HfSiO4(101) covered by Si3Ge(112) [diamond structure (110)]
functional: r2SCAN+rVV10
work of separation: 0.93 J/m²
shortest distance across: 1.73 Å
interface dipole: 1.17 eV

MnSn(BO3)2 (R-3)
functional: HSE06 hybrid DFT
sizes of the largest moments within atomic spheres (Mn): 4.34 μB